Computed values

Task: estimate the hybrid DFT (HSE06) result for monoclinic Fe4P3O12 in Cc, #9.
Answer: calculated direct band gap 1.31 eV